{"compound": "monoclinic Ba5AsI5", "space_group": "C2/m", "method": "r2SCAN+rVV10", "Ba 5d partial density of states at the Fermi level per eV per Ba atom": 0.86, "As 4s partial density of states at the Fermi level per eV per As atom": 0.001, "As 4p partial density of states at the Fermi level per eV per As atom": 0.054, "I 5p partial density of states at the Fermi level per eV per I atom": 0.033}
{"compound": "monoclinic silver bismuth tin sulfide (AgBiSnS3)", "space_group": "P21/m", "method": "r2SCAN+rVV10", "mean Ag on-site force constant [N/m]": 55, "mean Bi on-site force constant [N/m]": 100, "mean Sn on-site force constant [N/m]": 44, "mean S on-site force constant [N/m]": 73}